Simulation summary

compound & space group & functional & birefringence & refractive index & observed \\
\hline
TeO2 & Pnma & r2SCAN, of the electrons alone, at long wavelengths & 0.588 & 2.290 & TeO2 (P41212): refractive index 2.26 (at 633 nm); TeO2 (tellurite, Pbca): size of the birefringence 0.35 (single crystal, at 671 nm) \\
clinopyroxene zinc metasilicate & C2/c, monoclinic & r2SCAN, of the electrons alone, at long wavelengths & 0.049 & 1.755 & ZnSiO3 (amorphous): refractive index 1.65 (at 589 nm) \\
zinc-blende Ge$_{0.5}$Si$_{0.5}$ & - & r2SCAN, of the electrons alone, at long wavelengths & 0.000 & 3.587 & - \\
AuInCl$_4$ & C2/c, monoclinic & r2SCAN, of the electrons alone, at long wavelengths & 0.105 & 1.860 & - \\
NaOH & Pbcm & HSE06, of the electrons alone, at long wavelengths & 0.010 & 1.497 & NaOH (orthorhombic, Cmcm): refractive index 1.472 (at 589 nm, greatest principal value) \\
Na$_2$ZnBr$_4$ & I-42m, tetragonal & r2SCAN, of the electrons alone, at long wavelengths & 0.031 & 1.601 & - \\
SbBO$_3$ & P2$_1$, monoclinic & r2SCAN, of the electrons alone & 0.270 & 1.912 & - \\
ScTeCl & Pmmn, orthorhombic & r2SCAN, of the electrons alone, at long wavelengths & 1.022 & 2.641 & - \\